Calculated properties

| formula | space group | method | result |
|---|---|---|---|
| CsRh(HF2)F4 | P-1, #2 | r2SCAN meta-GGA | electron mass (at 2° from [11−1]) 12 m_e |
| LiCeTiO4 | P4/nmm, #129 | r²SCAN+U | electron mass (in the ab plane) 0.67 m_e |